DFT results

formula; space group; method; density [g/cm³]; energy above competing phases [meV/atom]; cohesive energy [eV/atom]; states at Fermi level [per eV per atom]
rhombohedral Ti6W3Hg; R3m; r2SCAN+rVV10; 10.59; 139; 5.50; 0.77